Calculated properties

Task: estimate the r2SCAN meta-GGA result for the (101) face of YRu₂P₂ (I4/mmm) (terminated by P over Ru).
Answer: change in distance of the outermost P atoms from the slab midplane on relaxation 0.05 Å

Q: What does r2SCAN meta-GGA give for the (100) face of Sc₆CP₂Se₃ (C2/m) (terminated by ScPSe over Sc)?
A: The change in distance of the outermost P atoms from the slab midplane on relaxation is 0.07 Å, the change in distance of the outermost Sc atoms from the slab midplane on relaxation is -0.16 Å and the change in distance of the outermost Se atoms from the slab midplane on relaxation is 0.13 Å.